First-principles data

Sr3Zn3SiGe2 [R32] by r2SCAN meta-GGA → cell volume V (hexagonal axes, Z = 3) 659.3 Å³, volume per atom 24.42 Å³